DFT results

formula & symmetry & system & method & tin isomer shift referenced to SnO2 or CaSnO3 [mm/s] & Mössbauer quadrupole splitting of tin [mm/s] & Vzz(Sn) [×10²¹ V/m²] & Sn-site field-gradient asymmetry parameter \\
\hline
Hf2SnP & R3m, rhombohedral & Sn-119 Mossbauer data & r2SCAN & 1.98 & 1.89 & -22.8 & 0.00 \\
Y3Ir2PdIn2Sn & Amm2, orthorhombic & Sn-119 Mossbauer data & r2SCAN & 1.70 & 0.63 & -7.25 & 0.52 \\
Tl2MnSnCl6 & R-3, rhombohedral & Sn-119 Mossbauer data & r2SCAN+rVV10 & 4.34 & -0.22 & 2.61 & 0.08 \\
Au2SnBi & Pm, monoclinic & Sn-119 Mossbauer data & r2SCAN & 2.67 & 0.34 & -3.67 & 0.92 \\
Ag2InSnTe4 & I-42m, tetragonal & Sn-119 Mossbauer data & r2SCAN+rVV10 & 2.93 & -0.14 & 1.63 & 0.00 \\
chalcopyrite zinc tin phosphide & - & Sn-119 Mossbauer data & r2SCAN & 1.63 & -0.02 & 0.28 & 0.00 \\
SrMg2AuSn & I4mm, tetragonal & Sn-119 Mossbauer data & r2SCAN & 1.91 & -1.03 & 12.4 & 0.00 \\
La2Pt3Ga4Sn & P-4m2, tetragonal & Sn-119 Mossbauer data & r2SCAN & 1.82 & 1.26 & -15.2 & 0.00 \\
Y5Pd2Sn & I4/mcm, tetragonal & Sn-119 Mossbauer data & r2SCAN & 1.71 & 0.14 & -1.75 & 0.00 \\
Sn3(AsO4)F3 & R3, rhombohedral & Sn-119 Mossbauer data & r2SCAN & 3.34 & 2.13 & -25.1 & 0.36 \\
NiSnF4 & P-1, triclinic & Sn-119 Mossbauer data & r2SCAN & 3.84 & 1.54 & -18.4 & 0.28 \\
Y2AuSn & P2_1/m, monoclinic & Sn-119 Mossbauer data & r2SCAN & 1.81 & -0.24 & 2.55 & 0.85 \\
In5Sn2 & C2/m, monoclinic & Sn-119 Mossbauer data & r2SCAN & 2.79 & -0.68 & 8.19 & 0.09 \\
Tl2BeSnSe4 & I-4, tetragonal & Sn-119 Mossbauer data & r2SCAN+rVV10 & 1.68 & -0.54 & 6.50 & 0.00 \\
Mg2Ni3Sn3 & P6_3/mcm, hexagonal & Sn-119 Mossbauer data & r2SCAN & 1.96 & -1.60 & 17.4 & 0.84 \\